- NbO in Pm-3m, at 300 K: DFT (r2SCAN) median mean free path Λ of thermal energy carriers 51 nm, median group velocity v_g of the heat carriers 3.1 km s⁻¹, median lifetime of heat-carrying phonons 18 ps
- RbAgSe4 in P212121, no. 19, T = 300 K: r2SCAN+rVV10 median mean free path Λ of thermal energy carriers 13 nm, median group velocity v_g of the heat carriers 1.3 km s⁻¹, median lifetime of heat-carrying phonons 8.9 ps
- HfSnS4 in P2/m, at 300 K: r2SCAN+rVV10 median mean free path Λ of thermal energy carriers 51 nm, median group velocity v_g of the heat carriers 2.7 km s⁻¹, median lifetime of heat-carrying phonons 22 ps
- Mg2GaSbN4 in Pmn21, no. 31, T = 300 K: DFT (r2SCAN) median mean free path Λ of thermal energy carriers 340 nm, median group velocity v_g of the heat carriers 3.7 km s⁻¹, median lifetime of heat-carrying phonons 83 ps
- Pr3Si2O8Cl in C2/c, no. 15, T = 300 K: DFT (r2SCAN) median mean free path Λ of thermal energy carriers 20 nm, median group velocity v_g of the heat carriers 2.7 km s⁻¹, median lifetime of heat-carrying phonons 5.2 ps
- CsCr5Se8 in C2/m, at 600 K: DFT (r2SCAN) median mean free path Λ of thermal energy carriers 10 nm, median group velocity v_g of the heat carriers 2.0 km s⁻¹, median lifetime of heat-carrying phonons 5.0 ps
- AgZn2AlS4 in I-42m, no. 121, T = 600 K: DFT (r2SCAN) median mean free path Λ of thermal energy carriers 37 nm, median group velocity v_g of the heat carriers 2.2 km s⁻¹, median lifetime of heat-carrying phonons 18 ps
- NaSmSe2 in R-3m, no. 166, T = 300 K: r2SCAN+rVV10 median mean free path Λ of thermal energy carriers 19 nm, median group velocity v_g of the heat carriers 1.8 km s⁻¹, median lifetime of heat-carrying phonons 11 ps
- HfFeRuSn in F-43m, no. 216, T = 300 K: DFT (r2SCAN) median mean free path Λ of thermal energy carriers 41 nm, median group velocity v_g of the heat carriers 2.5 km s⁻¹, median lifetime of heat-carrying phonons 17 ps
- CaLaAsSe in R3m, no. 160, T = 300 K: r2SCAN+rVV10 median mean free path Λ of thermal energy carriers 36 nm, median group velocity v_g of the heat carriers 1.9 km s⁻¹, median lifetime of heat-carrying phonons 18 ps
- monoclinic La2NiMnO6, T = 300 K: r2SCAN+U median mean free path Λ of thermal energy carriers 27 nm, median group velocity v_g of the heat carriers 2.9 km s⁻¹, median lifetime of heat-carrying phonons 8.8 ps
- BaMg2Ga2N4 in Cm, no. 8, T = 600 K: DFT (r2SCAN) median mean free path Λ of thermal energy carriers 35 nm, median group velocity v_g of the heat carriers 3.3 km s⁻¹, median lifetime of heat-carrying phonons 9.0 ps
- NiPtGeO6 in P-31c, no. 163, T = 600 K: r2SCAN+U median mean free path Λ of thermal energy carriers 25 nm, median group velocity v_g of the heat carriers 3.0 km s⁻¹, median lifetime of heat-carrying phonons 8.0 ps
- 4H-BaRuO3 in P63/mmc, no. 194, T = 600 K: DFT (r2SCAN) median mean free path Λ of thermal energy carriers 5.7 nm, median group velocity v_g of the heat carriers 2.2 km s⁻¹, median lifetime of heat-carrying phonons 2.8 ps
- Mg2NiO3 in Immm, at 300 K: r2SCAN+U median mean free path Λ of thermal energy carriers 160 nm, median group velocity v_g of the heat carriers 5.1 km s⁻¹, median lifetime of heat-carrying phonons 29 ps
- NiAlCr4S8 in F-43m, at 300 K: DFT (r2SCAN) median mean free path Λ of thermal energy carriers 120 nm, median group velocity v_g of the heat carriers 3.3 km s⁻¹, median lifetime of heat-carrying phonons 28 ps
- chalcopyrite MgSnAs2 in I-42d, no. 122, T = 300 K: r2SCAN+rVV10 median mean free path Λ of thermal energy carriers 280 nm, median group velocity v_g of the heat carriers 2.2 km s⁻¹, median lifetime of heat-carrying phonons 100 ps
- RbBe2PH2 in Cmcm, at 300 K: DFT (r2SCAN) median mean free path Λ of thermal energy carriers 15 nm, median group velocity v_g of the heat carriers 3.5 km s⁻¹, median lifetime of heat-carrying phonons 3.6 ps
- Li4Be3(PO4)3Cl sodalite, T = 600 K: DFT (r2SCAN) median mean free path Λ of thermal energy carriers 52 nm, median group velocity v_g of the heat carriers 3.9 km s⁻¹, median lifetime of heat-carrying phonons 13 ps
- LaGaTeO6 in P-31c, no. 163, T = 600 K: DFT (r2SCAN) median mean free path Λ of thermal energy carriers 12 nm, median group velocity v_g of the heat carriers 2.9 km s⁻¹, median lifetime of heat-carrying phonons 4.0 ps
- SrIn2Se2S2 in Cccm, no. 66, T = 300 K: r2SCAN+rVV10 median mean free path Λ of thermal energy carriers 35 nm, median group velocity v_g of the heat carriers 1.9 km s⁻¹, median lifetime of heat-carrying phonons 19 ps
- PrAlO3 in R-3c, no. 167, T = 300 K: DFT (r2SCAN) median mean free path Λ of thermal energy carriers 4.4 nm, median group velocity v_g of the heat carriers 3.5 km s⁻¹, median lifetime of heat-carrying phonons 2.1 ps
- CuMg2(AsO4)2 in P-1, no. 2, T = 600 K: DFT (r2SCAN) median mean free path Λ of thermal energy carriers 20 nm, median group velocity v_g of the heat carriers 3.0 km s⁻¹, median lifetime of heat-carrying phonons 5.8 ps
- SbB2O4F in P32, no. 145, T = 300 K: DFT (r2SCAN) median mean free path Λ of thermal energy carriers 43 nm, median group velocity v_g of the heat carriers 2.9 km s⁻¹, median lifetime of heat-carrying phonons 9.7 ps